1. ZrCoPt2 (P4/mmm, No. 123): DFT-r2SCAN magnetic moment 0.00 μB per atom
2. LiMg4Os2H13 (P6_3/mmc, No. 194): DFT-r2SCAN highest polar longitudinal frequency 2099 cm-1
3. Mn2TiCrTe6 (R3, No. 146), neutral tellurium vacancy (V_Te) (site 2 of 2), 30-atom supercell, referenced to the pure elements: DFT-PBEsol formation energy 2.22 eV
4. HfCu2 (I4/mmm): DFT (LDA) density of states within about 0.2 eV of the Fermi level 0.487 states/eV per atom, mean Fermi velocity 2.841 10⁵ m/s
5. Zr4IrCu (P4/mmm): DFT-r2SCAN resistivity times mean free path along worst axis 29.6 ×10⁻¹⁶ Ω m², spin polarisation of current 4 %
6. BaB2S6 (Cmce, No. 64): DFT-HSE06 electronic permittivity 4.58, refractive index 2.14, birefringence 0.244, reflectance below the gap 0.132, electronic polarisability 25.1 Å³ per formula unit
7. Si0.81Al0.19O0.8N0.74 glass: r2SCAN+rVV10 (remark: a learned potential made the glass) harmonic heat capacity (500 K) 0.970 J/(g K), harmonic heat capacity (600 K) 1.04 J/(g K)
8. HfVN (P4/nmm, No. 129): DFT-r2SCAN permittivity at 633 nm (ε1) 4.3, permittivity at 633 nm (ε2) 12